Crystal  Symmetry  Functional  Result
calcium platinum rhodium silicide Ca$_2$PtRhSi$_2$  P2$_1$/m, no. 11  PET-OMat-S (machine-learned potential)  unit-cell volume 241.1 Å³; number of formula units Z 2; volume per atom 20.09 Å³
hemimorphite (Zn$_4$Si$_2$O$_7$(OH)$_2$·H$_2$O)  -  r2SCAN+D4  unit-cell volume (40 atoms) 455.2 Å³
AgAlO2  I-42d  vdW-DF  unit cell volume 218.4 Å³; number of formula units Z 4
RbLiZnO2  C2/m  GGA-PBEsol  volume of the conventional unit cell (Z = 4) 269.5 Å³